According to r2SCAN, Mg3Cu4Ga4 (space group Immm) has an absorption of a small sphere in water (400 to 700 nm) of 12 μm²/μm³ and an absorption of a small sphere in water (700 to 1350 nm) of 2.6 μm²/μm³.
According to B3LYP, cubic InPO4 (space group F-43m) has a lowest optical phonon at the zone centre (negative if imaginary) of -113.9 cm⁻¹.
At the r2SCAN+U level, orthorhombic Cs2LiMnO4 (space group Cmc21) shows a gap slope with pressure of 5.8 meV/GPa, a calculated gap slope with log volume of -0.19 eV, a calculated least direct gap slope with log volume of 0.09 eV, a log moment slope with log volume of 0.05 and a hydrostatic bulk modulus of 32.5 GPa.
At the r2SCAN level, GdPt2In (space group P63/mmc) shows a quadrupole coupling size (In) of 296 MHz and a highest NQR line (In) of 49.3 MHz.
According to r2SCAN, tetragonal LaAu2Sn2 (space group I4/mmm) has a resistivity times mean free path along worst axis of 77.2 ×10⁻¹⁶ Ω m².
According to PBEsol, Zr3Pt2NiGe3 (space group P3m1) has a calculated band gap of 0.9 eV.
At the r2SCAN+rVV10 level, monoclinic BaSbSe3 (space group P21/c) shows a field gradient Vzz (Ba) of -10.8 ×10²¹ V/m², a field gradient's asymmetry (Ba) of 0.21, a quadrupole coupling size (Ba) of 61.6 MHz, a highest NQR line (Ba) of 31.0 MHz, a field gradient Vzz (Sb) of 9.79 ×10²¹ V/m² and a field gradient's asymmetry (Sb) of 0.65.
At the r2SCAN+rVV10 level, amorphous Hf–Pb–O (31.7 at.% Hf, 2.4 at.% Pb and 65.9 at.% O) (remark: a learned potential made the glass; this method failed its lab check; its conductivities tend to be low) shows a Allen-Feldman thermal conductivity at 300 K of 0.809 W/(m K) and a thermal diffusivity at 300 K of 0.323 mm²/s.
According to r2SCAN, AgMnCr4S8 (space group F-43m) has a bulk modulus of 89 GPa.
At the r2SCAN+rVV10 level, trigonal KAgSnBr6 (space group P-31c) shows a mean Bader charge (K) of 0.85 e, a mean Bader charge (Ag) of 0.55 e, a mean Bader charge (Sn) of 1.81 e and a mean Bader charge (Br) of -0.53 e.
At the r2SCAN+U+rVV10 level, CdI2-type TiCl2 (space group P-3m1) shows a largest spin moment within a sphere of 1.54 μB.
At the HSE06 level, tetragonal ZnAl2SiAs4 (space group I-42m) shows a calculated band gap of 1.9 eV.
According to r2SCAN+rVV10 with HSE06 band edges, half-Heusler VFeSb(100) on cubic PbS(100) has a valence offset (film less substrate) of -0.00579 eV and a conduction offset (film less substrate) of 0.996 eV.
According to r2SCAN, tetragonal ZrRh5P (space group P4/mmm) has a shear modulus of 106 GPa, a Young's modulus of 276 GPa, a Poisson ratio of 0.30, a density of 10.3 g/cm³, a hydrostatic bulk modulus of 234 GPa and a universal anisotropy index of 0.33.
At the r2SCAN level, rhombohedral MgZr(BO3)2 (space group R-3) shows an elastic constant (C15) of 13.9 GPa.
At the r2SCAN+U level, RbPb2NpCl8 (space group P2/m) shows a mean Bader charge (Rb) of 0.87 e, a mean Bader charge (Pb) of 1.37 e, a mean Bader charge (Np) of 2.13 e and a mean Bader charge (Cl) of -0.72 e.
At the r2SCAN+rVV10 with HSE06 band edges level, orthorhombic Sr3As4(010) on stannite Ag2ZnSnS4(001) shows a valence offset (film less substrate) of 0.556 eV and a conduction offset (film less substrate) of 0.362 eV.
According to r2SCAN+rVV10, CuH10C10P2O2I (space group C2) has a formation energy of -0.1 eV/atom.
At the r2SCAN level, Zr6P2N (space group C2/m) shows a unscreened plasma energy of free electrons of 2.92 eV, a least unscreened plasma energy over polarisations of 2.09 eV, a lowest plasmon of 17.97 eV, a sunlight absorbed by an opaque piece of 46 %, a daylight through a 10 nm film of 23 % and a width of hyperbolic range of 0.00 eV.
At the r2SCAN with HSE06 band edges level, zirconium on the lanthanum site (ZrLa) in tetragonal BaLa2PtO5 (space group P4/mbm) (at the defect's most favorable μ limit) (remark: further charges may be stable) shows a formation energy with Fermi level at valence band top (charge +1) of 0.87 eV, a formation energy with Fermi level at valence band top (charge 0) of 3.67 eV, a formation energy with Fermi level at valence band top (charge -1) of 6.36 eV, a formation energy with Fermi level at valence band top (charge -2) of 9.37 eV and a formation energy with Fermi level at valence band top (charge -3) of 12.09 eV.
According to r2SCAN, Gd2Hf2O7 (space group Fd-3m) has a vibrational free energy (50 K) of 58 meV/atom, a vibrational free energy (100 K) of 56 meV/atom, a vibrational free energy (200 K) of 43 meV/atom, a vibrational free energy (298 K) of 22 meV/atom, a vibrational free energy (600 K) of -79 meV/atom and a vibrational free energy (1000 K) of -268 meV/atom.
According to r2SCAN+rVV10, C8N2F4 (space group P212121) has an energy above hull of 406 meV/atom, a cohesive energy of 5.67 eV/atom and a density of 1.89 g/cm³.
At the r2SCAN level, monoclinic BaMnGe2S6 (space group C2/c) shows an energy above hull of 48 meV/atom, a cohesive energy of 4.05 eV/atom and a density of 3.72 g/cm³.
At the r2SCAN+rVV10 with HSE06 band edges level, chlorine on the fluorine site (ClF) in triclinic Sn(PF6)F (space group P1) (Wyckoff position 1a (0.54, 0.92, 0.87)) shows a transition level above valence band (+1/0) of 1.91 eV and a transition level below conduction band (+1/0) of 4.34 eV.